Computed values

Crystal & Symmetry & Method & Result \\
\hline
CuAu₆Sn & P4/mmm & DFT-r2SCAN & Cu 3d orbital occupancy per atom 9.8; barycentre of the filled part of the Cu 3d band referenced to the Fermi energy -2.29 eV; Au 5d orbital occupancy per atom 9.7; barycentre of the filled part of the Au 5d band referenced to the Fermi energy -4.61 eV; Sn 5s orbital occupancy per atom 1.7; barycentre of the filled part of the Sn 5s band referenced to the Fermi energy -7.37 eV \\
CaSc2Pd2 & P4/mbm & DFT-r2SCAN & Sc 3d orbital occupancy per atom 1.7; barycentre of the filled part of the Sc 3d band referenced to the Fermi energy -1.96 eV; Pd 4d orbital occupancy per atom 9.4; barycentre of the filled part of the Pd 4d band referenced to the Fermi energy -3.55 eV \\
La2AuGe3 & Fmmm & DFT-r2SCAN & La 5d orbital occupancy per atom 2.2; barycentre of the filled part of the La 5d band referenced to the Fermi energy -2.40 eV; La 4f orbital occupancy per atom 0.2; barycentre of the filled part of the La 4f band referenced to the Fermi energy -2.07 eV; Au 5d orbital occupancy per atom 9.5; barycentre of the filled part of the Au 5d band referenced to the Fermi energy -5.60 eV \\
Ti3Nb3Ir2 & R32 & DFT-r2SCAN & Ti 3d orbital occupancy per atom 2.9; barycentre of the filled part of the Ti 3d band referenced to the Fermi energy -1.53 eV; Nb 4d orbital occupancy per atom 4.3; barycentre of the filled part of the Nb 4d band referenced to the Fermi energy -2.07 eV; Ir 5d orbital occupancy per atom 7.8; barycentre of the filled part of the Ir 5d band referenced to the Fermi energy -3.32 eV \\
NaLiTcF6 & P-31c & DFT-r2SCAN & Tc 4d orbital occupancy per atom 4.5; technetium 4d band centre (filled states only, valence band top at zero) -3.25 eV; F 2p orbital occupancy per atom 5.6; fluorine 2p band centre (filled states only, valence band top at zero) -4.04 eV \\
BaSc₄In₅ & P4/mmm & DFT-r2SCAN & Ba 5p orbital occupancy per atom 5.9; barycentre of the filled part of the Ba 5p band referenced to the Fermi energy -14.23 eV; Sc 3d orbital occupancy per atom 1.9; barycentre of the filled part of the Sc 3d band referenced to the Fermi energy -1.65 eV; In 5s orbital occupancy per atom 1.3; barycentre of the filled part of the In 5s band referenced to the Fermi energy -5.81 eV \\
BaPdSc2Se4 & Cmcm & DFT-r2SCAN & Ba 5p orbital occupancy per atom 6.0; barium 5p band centre (filled states only, valence band top at zero) -13.37 eV; Pd 4d orbital occupancy per atom 9.3; palladium 4d band centre (filled states only, valence band top at zero) -2.57 eV; Sc 3d orbital occupancy per atom 1.7; Se 4p orbital occupancy per atom 4.9 \\
LaScNi₂ & R3̄m & DFT-r2SCAN & La 5d orbital occupancy per atom 2.5; barycentre of the filled part of the La 5d band referenced to the Fermi energy -1.85 eV; La 4f orbital occupancy per atom 0.2; barycentre of the filled part of the La 4f band referenced to the Fermi energy -1.39 eV; Sc 3d orbital occupancy per atom 1.8; barycentre of the filled part of the Sc 3d band referenced to the Fermi energy -1.79 eV \\
KLiSO₄ & P31c & DFT-r2SCAN & K 3p orbital occupancy per atom 6.0; potassium 3p band centre (filled states only, valence band top at zero) -11.08 eV; S 3p orbital occupancy per atom 1.2; sulfur 3p band centre (filled states only, valence band top at zero) -5.93 eV; O 2p orbital occupancy per atom 5.0; oxygen 2p band centre (filled states only, valence band top at zero) -2.57 eV \\
TiAuGaAl & Pmmm & DFT-r2SCAN & Ga 4p orbital occupancy per atom 2.4; barycentre of the filled part of the Ga 4p band referenced to the Fermi energy -3.86 eV; Al 3p orbital occupancy per atom 2.3; barycentre of the filled part of the Al 3p band referenced to the Fermi energy -4.16 eV \\
MnNiPtIn & F4̄3m & DFT-r2SCAN & In 5s orbital occupancy per atom 1.2; barycentre of the filled part of the In 5s band referenced to the Fermi energy -6.95 eV; In 5p orbital occupancy per atom 2.6; barycentre of the filled part of the In 5p band referenced to the Fermi energy -3.98 eV \\
TmPd₂Si & Pnma & DFT-r2SCAN & Tm 5d orbital occupancy per atom 2.0; barycentre of the filled part of the Tm 5d band referenced to the Fermi energy -3.01 eV; Pd 4d orbital occupancy per atom 9.3; barycentre of the filled part of the Pd 4d band referenced to the Fermi energy -3.82 eV; Si 3p orbital occupancy per atom 3.0; barycentre of the filled part of the Si 3p band referenced to the Fermi energy -3.73 eV \\